DFT results

compound  symmetry  case  theory  remark  calculated energy band gap [eV]  measured
Ca₂NiIrN₂  P4₂/mnm  -  hybrid DFT (HSE06)  -  0.00  -
Ti₃Cr₂Si₃  Cmcm  -  DFT (r2SCAN)  -  0.00  -
CaAcRhZn  Amm2  -  DFT (r2SCAN)  -  0.00  -
Yb₂Cu(BO₃)₂  C2/m  -  hybrid DFT (HSE06)  -  0.22  -
MgCdSn4O6  Pm  -  DSH  -  0.85  -
Bi2TeS2  R3m  -  HSE06+D3  without spin-orbit coupling  0.90  -
Na₃AlP₂  Ibam  -  DFT (r2SCAN)  -  1.87  -
Si₂Ge₃C₃  Cm  -  LC-ωPBE  -  5.66  -
PbCdSn2S4  Imma  -  hybrid DFT (HSE06)  -  0.00  -
ordered Mg₀.₅Zn₀.₅Te  P-4m2  -2.25% (001) biaxial strain, out-of-plane dimension fixed  DD-RSH-CAM  -  3.20  -
As₂O₃  P2₁  -  r²SCAN+D3(BJ)-ATM  -  3.84  As2O3 (monoclinic, P21/c): band gap = 4.0 eV
SrNi₂Ga₂  I4/mmm  -  hybrid DFT (HSE06)  doubtful: it relaxed to a cell whose proportions differ from the given one's by over 8%  0.00  -
HfN  P6₃/mmc  -  DFT (PBEsol)  -  0.00  HfN (Fm-3m): band gap = 0 eV (a metal, no gap)
La₂Ni₄RhSb₃  P-4m2  -  hybrid DFT (HSE06)  -  0.00  -
KHI₂  P6₃/mmc  -  HSEsol  -  4.68  -
Li₄NiPtO₆  C2  -  hybrid DFT (HSE06)  -  2.20  -